Q: What does PBE give for Fe2P (space group Fm-3m, #225) (remark: another spin order may be lower)?
A: The net magnetic moment is 2.18 μB/formula unit.

Task: estimate the r2SCAN result for Li2Fe5S8 (space group I-4m2, #119).
Answer: total spin moment 4.00 μB/formula unit

Q: What does r²SCAN+U give for Co(VO)2(PO4)2·4H2O (space group I4/m, #87) (remark: the magnetic order is undecided)?
A: The M_tot per f.u. is 0.00 μ_B.

Q: What does r²SCAN+U give for Li2Zn4Co2Mn3TiO16 (space group P21, #4) (remark: the magnetic order is undecided)?
A: The total magnetization is 9.00 μB per formula unit.

Q: What does r2SCAN give for PdIn (space group Fm-3m)?
A: The magnetic moment per formula unit is 0.00 μB.

Task: estimate the r²SCAN+rVV10 result for ZnPdTeO6 (space group P-31c, #163).
Answer: M_tot per f.u. 0.00 μ_B

Task: estimate the r²SCAN+rVV10 result for Cs2PbI4 (space group I4/mmm, #139).
Answer: M_tot per f.u. 0.00 μ_B

Task: estimate the r2SCAN result for InNb6Te8 (space group R-3, #148).
Answer: net moment per formula unit 0.00 μB

Task: estimate the r²SCAN+U result for Mn6(PO4)4·H2O (space group Cc, #9).
Answer: total magnetic moment per formula unit 0.00 μB

Task: estimate the r2SCAN result for NiSi3 (space group Cmce, #64).
Answer: total spin moment 0.00 μB per formula unit

Task: estimate the r2SCAN result for TiV2Ta3Ge3 (space group Amm2, #38) (remark: another spin order may be lower).
Answer: M_tot per f.u. 3.15 μ_B

Q: What does r2SCAN give for NiRh2Se2 (space group Ibam)?
A: The total spin moment is 0.00 μB/formula unit.

Task: estimate the vdW-DF-cx result for BaGe2Cl6 (space group C2/m, #12).
Answer: magnetic moment per formula unit 0.00 μB

Q: What does r²SCAN+rVV10 give for Cs2PbO2 (space group P-1, #2)?
A: The total magnetic moment is 0.00 μB/formula unit.

Task: estimate the r2SCAN result for LiCr3Al8O17 (space group Cm, #8) (remark: another spin order may be lower).
Answer: total spin moment per formula unit 3.02 μB

Q: What does r²SCANh give for AgZn7Ta16O48 (space group C2/m, #12) (remark: the magnetic order is undecided)?
A: The magnetic moment is 1.00 μB per formula unit.

Task: estimate the v2-sregTM result for Fe3PdPtNi7 (space group Pmmm, #47) (remark: another spin order may be lower).
Answer: total spin moment 14.45 μB per formula unit

Task: estimate the r2SCAN result for Pa2InC (space group P63/mmc, #194) (remark: the magnetic order is undecided).
Answer: total spin moment 0.62 μB/formula unit

Task: estimate the LDA result for Pb2TiCrO6 (space group P4/mmm, #123) (remark: another spin order may be lower).
Answer: net moment 1.99 μB/formula unit

Q: What does WC give for WIr2Co (space group Ama2, #40)?
A: The total spin moment per formula unit is 0.41 μB.

Q: What does PBE give for TmCo3B2 (space group P6/mmm, #191) (remark: 4f moments left out)?
A: The total magnetization is 0.00 μB per formula unit.

Task: estimate the r2SCAN result for Mn2AlCr3Se8 (space group R-3m).
Answer: M_tot per f.u. 19.00 μ_B

Task: estimate the r2SCAN result for Ba2La2Cu2Ti2O11 (space group P4/mmm, #123).
Answer: total spin moment per formula unit 0.00 μB

Q: What does r2SCAN give for K2Si4O9 (space group P-3, #147)?
A: The total magnetic moment is 0.00 μB/formula unit.

Q: What does r2SCAN give for Na4V2O7 (space group P212121, #19)?
A: The total spin moment per formula unit is 0.00 μB.

Q: What does PBEsol give for Y3TiO6 (space group P-62m, #189) (remark: another spin order may be lower)?
A: The total magnetic moment is 0.79 μB/formula unit.

Q: What does r2SCAN give for LiBe3B4N (space group P-6m2, #187)?
A: The total spin moment per formula unit is 0.00 μB.

Task: estimate the r2SCAN result for Fe4Co3NiB4 (space group Amm2, #38) (remark: another spin order may be lower).
Answer: total magnetization 13.66 μB per formula unit

Q: What does PBE give for MnCoFe3Ni3 (space group P-4m2, #115) (remark: not the ground state)?
A: The net magnetic moment is 14.02 μB per formula unit.

Task: estimate the r2SCAN result for Sc2ZrO5 (space group Cmc21).
Answer: total magnetization 0.00 μB per formula unit

Task: estimate the r²SCAN+SOC result for TaIrTiAl (space group F-43m, #216) (remark: not the ground state).
Answer: net magnetic moment 2.92 μB/formula unit

Q: What does r²SCAN+rVV10 give for Ba3Sb2As2 (space group Fdd2, #43)?
A: The total spin moment is 0.00 μB per formula unit.